LiNi (Pm-3m) / SevenNet-0 (machine-learned potential) / unit cell volume (2 atoms) 21.46 Å³
PbZrTe3 (R3m) / optB88-vdW / unit-cell volume (hexagonal axes, Z = 3) 517.6 Å³ / volume per atom 34.51 Å³
Co2P-type MnFeP / r2SCAN meta-GGA / conventional cell volume (12 atoms) 139.0 Å³ / volume per atom 11.58 Å³
GeTe2O6 (P21/c) / MACE-MPA-0 (machine-learned potential) / volume of the conventional unit cell 287.8 Å³ / number of atoms in the cell 18
ScWTcOs (P4/nmm) / r2SCAN meta-GGA / cell volume V (8 atoms) 124.5 Å³
CsB₆ (Pm-3m) / r2SCAN meta-GGA / conventional cell volume (Z = 1) 82.11 Å³
Sc₂AgSe (Cmcm) / r2SCAN meta-GGA / volume of the conventional unit cell (Z = 4) 330.6 Å³
CS2 (Pa-3) / r2SCAN+D3(BJ) / cell volume V (Z = 4) 315.1 Å³